DFT results

According to HSE06 with spin–orbit coupling, ScTaCo2Sb2 (No. 31) has a undoped conductivity over relaxation time (600 K) of 6.5e-05 ×10¹⁸ per Ω m s and a undoped conductivity over relaxation time (900 K) of 0.0063 ×10¹⁸ per Ω m s. According to DFT-HSE06, Na2USn2S6 (C2/m) has a theoretical band gap of 1.37 eV. According to DFT-r2SCAN, B2 FeCo (No. 221) has a tensile strain at the peak stress of 20 % and an ideal tensile strength along a cube axis of 21.81 GPa. At the r2SCAN+rVV10 level, HfGe2F8 (No. 12) shows a theoretical band gap of 5.19 eV. According to DFT-r2SCAN, Ba2PtH6 (No. 64) has a net magnetic moment of 0.00 μB/atom. At the DFT (LDA) level, LaZnSi (No. 187) (+3% (0001) biaxial strain, out-of-plane dimension fixed) shows a lowest optical phonon at the zone centre (negative if imaginary) of 101.0 cm⁻¹. According to r2SCAN+rVV10, Tl4La3PuS8 (No. 166) has a mean Bader basin volume (Tl) of 31.2 Å³, a mean Bader basin volume (La) of 21.2 Å³, a mean Bader basin volume (Pu) of 20.9 Å³ and a mean Bader basin volume (S) of 30.6 Å³. At the a dielectric-dependent hybrid with spin–orbit coupling level, the β-Al0.25Ga1.75O3/β-Al0.75In0.5Ga0.75O3 heterojunction, pseudomorphic on β-Al0.75In0.5Ga0.75O3(001) (remark: this method failed a lab check: barrier for holes) shows a hole barrier from the first layer into the second of 0.00825 eV. At the r2SCAN+rVV10 with HSE06 band edges level, an In_Cd center in Cd4SeS3 (No. 160) (Wyckoff site 3a, x = 0, y = 0, z = 0) shows a transition level above valence band (+1/0) of 1.69 eV and a transition level below conduction band (+1/0) of 0.02 eV. At the HISS level, A-type gadolinium oxide shows a lowest optical phonon at the zone centre (negative if imaginary) of 107.5 cm⁻¹. At the DFT-r2SCAN level, Eu4Cd2TlPb (No. 123) shows a field gradient Vzz (Eu) of 1.52 ×10²¹ V/m², a field gradient's asymmetry (Eu) of 0.41, a quadrupole coupling size (Eu) of 33.1 MHz, a highest NQR line (Eu) of 9.64 MHz, a field gradient Vzz (Tl) of -7.50 ×10²¹ V/m² and a field gradient's asymmetry (Tl) of 0.97. According to DD-r2SCANH, PbZnTe2 (R3m) (+2% biaxial strain in the (0001) plane, other dimensions held) has a theoretical band gap of 1.17 eV. According to DFT-r2SCAN, BaGa4O7 (No. 31) has a strongest infrared line of 718 cm-1, a strongest infrared line's intensity of 820 km/mol, a total infrared intensity of 6415 km/mol and a highest polar longitudinal frequency of 797 cm-1. At the DFT-r2SCAN level, PdAuAg2Sn6 (P2) (+1.6% uniaxial strain along [100]) shows a mean transverse strain of -0.649 %. According to DFT-r2SCAN, Li2CdSiO4 (No. 31) has a largest shear thickness coupling k2 of 12.6 %, a largest clamped film e31f of 1.07 C/m² and a largest harvesting figure of 15.9 GPa. At the DFT-r2SCAN level, Li3SmDy2S6 (No. 12) shows an electron density of states mass of 1.2 m_e, an effective density of conduction states at 300 K of 3.2e+19 per cm³, a distance to the next conduction band of 0.61 eV, a hole mass of 0.96 m_e, a hole density of states mass of 2.6 m_e and an effective density of valence states at 300 K of 1.1e+20 per cm³.